DFT results

Task: estimate the r2SCAN+D3(BJ) result for TaGe$_2$Sb (P3m1, no. 156).
Answer: unit-cell volume (12 atoms) 292.1 Å³

Q: What does MACE-MPA-0 (machine-learned potential) give for Ga2LaYO6 (R32)?
A: The unit cell volume (hexagonal axes, Z = 3) is 353.5 Å³ and the volume per atom is 11.78 Å³.

Task: estimate the r²SCAN result for Au$_2$GaSi$_2$ (P2$_1$/m, no. 11).
Answer: unit-cell volume 1546 Å³ and number of formula units Z 16

Task: estimate the DFT-LDA result for Au$_2$BiGaO$_4$ (P$\bar{3}$m1, no. 164).
Answer: unit cell volume 112.8 Å³ and number of atoms in the cell 8

Task: estimate the GGA-PBEsol result for Y$_2$MgO (R$\bar{3}$m, no. 166).
Answer: unit cell volume (hexagonal axes, 12 atoms) 250.2 Å³

Task: estimate the PBE+D3 result for Janus SnSSe (P3m1).
Answer: cell volume (3 atoms) 74.93 Å³

Task: estimate the GGA-PBE result for Li$_9$Tb$_2$Co$_3$As$_7$ (P$\bar{6}$, no. 174).
Answer: conventional cell volume (Z = 1) 323.2 Å³

Q: What does vdW-DF2 give for A15 Ti$_3$Ir?
A: The conventional cell volume is 133.0 Å³ and the number of formula units Z is 2.

Task: estimate the MACE-MPA-0 (machine-learned potential) result for Ag$_3$Rh$_3$Ni$_6$Al$_4$ (Cm, no. 8).
Answer: volume of the conventional unit cell 430.2 Å³, number of formula units Z 2 and volume per atom 13.44 Å³

Q: What does r²SCAN give for Ag$_3$In$_3$Bi$_2$ (Pm, no. 6)?
A: The conventional cell volume (8 atoms) is 198.7 Å³ and the volume per atom is 24.84 Å³.

Q: What does PBEsol+D3(BJ) give for CdSiN2 (P-6m2)?
A: The cell volume V is 54.96 Å³ and the number of atoms in the cell is 4.

Task: estimate the DFT-LDA result for ilmenite-type MgSnO3 (R-3).
Answer: cell volume (hexagonal axes) 330.5 Å³, number of atoms in the cell 30 and volume per atom 11.02 Å³

Task: estimate the PET-OMat-S (machine-learned potential) result for Rh (R-3m).
Answer: cell volume V (hexagonal axes) 126.6 Å³, number of atoms in the cell 9 and volume per atom 14.07 Å³

Q: What does r2SCAN+rVV10 give for NiGeS (Pmn21)?
A: The unit cell volume is 90.00 Å³, the number of formula units Z is 2 and the volume per atom is 15.00 Å³.

Q: What does r2SCAN+rVV10 give for Ti$_2$GaN (R$\bar{3}$m, no. 166)?
A: The conventional cell volume (hexagonal axes, Z = 3) is 154.0 Å³ and the volume per atom is 12.83 Å³.

Task: estimate the GGA-PBE result for CaAl2Si2-type BaCd$_2$As$_2$.
Answer: volume of the conventional unit cell (5 atoms) 141.3 Å³

Q: What does r²SCAN give for LiGaS2 (I-42d)?
A: The unit-cell volume is 319.7 Å³ and the number of atoms in the cell is 16.

Task: estimate the r²SCAN result for hexagonal Y$_3$Ge$_5$ (P$\bar{6}$2c, no. 190).
Answer: cell volume V 343.7 Å³ and number of formula units Z 2

Q: What does r2SCAN+rVV10 give for Bi$_3$NbO$_5$ (I4mm, no. 107)?
A: The volume of the unit cell (Z = 2) is 323.3 Å³.

Task: estimate the GGA-PBEsol result for Sc4GaN5 (Immm).
Answer: conventional cell volume (20 atoms) 217.7 Å³

Q: What does PET-OMAD-S (machine-learned potential) give for LaSi$_2$Ge$_3$ (Imm2, no. 44)?
A: The volume of the unit cell (12 atoms) is 232.4 Å³.

Task: estimate the GGA-PBE result for Ca$_2$YInTe$_5$ (P2$_1$, no. 4).
Answer: unit cell volume 591.6 Å³ and number of formula units Z 2

Q: What does GGA-PBEsol give for Au$_2$Sn$_3$ (P6$_3$/mmc, no. 194)?
A: The unit cell volume (Z = 2) is 238.4 Å³ and the volume per atom is 23.84 Å³.

Q: What does GGA-PBE give for Pb$_2$HfSnO$_6$ (I4/m, no. 87)?
A: The unit cell volume (20 atoms) is 283.7 Å³.